Simulation summary

r²SCAN predicts that an AgGe$_2$As$_3$(010) slab in No. 9 (18.3 Å thick film) has a surface energy of 0.59 J/m2.

optB88-vdW predicts that Mg$_5$Ni in No. 123 has a formation energy of -0.05 eV/atom.